{"formula": "tetragonal NpI4Cl", "sg": "#87", "xc": "r2SCAN+rVV10", "atomic volume [Å^3/atom]": 40.9}
{"formula": "orthorhombic hafnium sulfide (Hf3S)", "sg": "#63", "xc": "DFT-r2SCAN", "atomic volume [Å^3/atom]": 18.8}
{"formula": "monoclinic platinum aluminum antimonide (Pt8Al2Sb)", "sg": "#12", "xc": "DFT-r2SCAN", "atomic volume [Å^3/atom]": 15.7}
{"formula": "orthorhombic Mg2MnAl3 intermetallic", "sg": "#63", "xc": "DFT-r2SCAN", "atomic volume [Å^3/atom]": 17.2}
{"formula": "monoclinic ZnGa8Al2 intermetallic", "sg": "#12", "xc": "DFT-r2SCAN", "atomic volume [Å^3/atom]": 17.7}
{"formula": "rhombohedral LaAgTeSe", "sg": "#166", "xc": "r2SCAN+rVV10", "atomic volume [Å^3/atom]": 29.2}
{"formula": "monoclinic SbS2", "sg": "#12", "case": "(001) plane strained biaxially by -0.5%", "xc": "r2SCAN+rVV10+SOC", "atomic volume [Å^3/atom]": 23.1}
{"formula": "monoclinic lanthanum bismuth sulfide (LaBi3S6)", "sg": "#11", "xc": "r2SCAN+rVV10", "atomic volume [Å^3/atom]": 26.0}
{"formula": "orthorhombic cesium titanium iridium antimonide (CsTi2Ir8Sb2)", "sg": "#38", "xc": "DFT-r2SCAN", "atomic volume [Å^3/atom]": 22.1}
{"formula": "Zr3TaIn2C2", "sg": "P3m1", "xc": "SevenNet-l3i5 (machine-learned potential)", "atomic volume [Å^3/atom]": 17.9}
{"formula": "Zn3S2Te", "sg": "Imm2", "xc": "DFT-r2SCAN", "atomic volume [Å^3/atom]": 22.3}
{"formula": "triclinic Sr2FeSbO6", "sg": "#2", "xc": "r2SCAN+U", "atomic volume [Å^3/atom]": 12.5}